Formula; Symmetry; Theory; Remark; Result
GaNiMn; #194; r2SCAN meta-GGA; doubtful; "volume of the conventional unit cell (Z = 2) 77.82 Å³; volume per atom 12.97 Å³"
Pd2YSr; #59; r2SCAN meta-GGA; -; volume of the conventional unit cell (Z = 2) 199.3 Å³
SrSbP; #129; SevenNet-l3i5 (machine-learned potential); -; volume of the conventional unit cell (6 atoms) 175.1 Å³
LiCuCN2; Pccm; r2SCAN meta-GGA; -; "volume of the conventional unit cell 126.8 Å³; number of formula units Z 2"
Sn7TiO16; #71; r2SCAN meta-GGA; -; "volume of the conventional unit cell 570.2 Å³; number of atoms in the cell 48; volume per atom 11.88 Å³"
ordered PbZn1.5Cd0.5O3; #5; HSE06 hybrid DFT; -; volume of the conventional unit cell (24 atoms) 320.4 Å³
Ca2GaGeN; P21/m; r2SCAN meta-GGA; -; "volume of the conventional unit cell 201.8 Å³; number of atoms in the cell 10"
V2WTaS8; #156; r2SCAN+D3(BJ); -; "volume of the conventional unit cell 217.5 Å³; number of atoms in the cell 12"
Ir5Cd; P4/mmm; HSE06 hybrid DFT; -; volume of the conventional unit cell (6 atoms) 88.83 Å³
GaMgAs; #5; DFT (PBEsol); -; volume of the conventional unit cell (12 atoms) 266.8 Å³
Al2B4PAs5; Cm; r2SCAN meta-GGA; -; "volume of the conventional unit cell 387.4 Å³; number of atoms in the cell 24"
NaCd4Bi3; P4/mmm; MACE-MPA-0 (machine-learned potential); -; "volume of the conventional unit cell 252.7 Å³; number of atoms in the cell 8; volume per atom 31.58 Å³"
DySBr; Pmmn; r2SCAN+rVV10; -; volume of the conventional unit cell (6 atoms) 173.2 Å³
InV2; #139; DFT (PBEsol); -; volume of the conventional unit cell (Z = 2) 93.24 Å³
B2 RuSc; -; B3LYP; -; "volume of the conventional unit cell 33.42 Å³; number of atoms in the cell 2"
InCu3; #194; PET-OMat-S (machine-learned potential); -; "volume of the conventional unit cell (8 atoms) 113.9 Å³; volume per atom 14.24 Å³"
beta-Ir2PrSi2; -; r2SCAN meta-GGA; -; "volume of the conventional unit cell 173.1 Å³; number of formula units Z 2; volume per atom 17.31 Å³"
AlB2-type calcium disilicide; -; PET-OMat-S (machine-learned potential); -; volume of the conventional unit cell (Z = 1) 62.34 Å³
TiCuAl2; P4/mmm; r2SCAN meta-GGA; -; "volume of the conventional unit cell 57.80 Å³; number of atoms in the cell 4"
TaBi7Lu8O32; #5; r2SCANh; -; "volume of the conventional unit cell 1188 Å³; number of atoms in the cell 96"
β-NiZn; Pm-3m; DFT (PBEsol); -; volume of the conventional unit cell (Z = 1) 22.97 Å³
copper(I) hexafluoroarsenate (CuAsF6); #148; r2SCAN+rVV10; -; volume of the conventional unit cell (hexagonal axes, Z = 3) 290.6 Å³
ZrAg3NaSe4; #215; DFT-LDA; -; "volume of the conventional unit cell 236.2 Å³; number of atoms in the cell 9"
jeppeite (potassium hexatitanate); -; r2SCAN+D4; -; "volume of the conventional unit cell 529.2 Å³; number of atoms in the cell 42"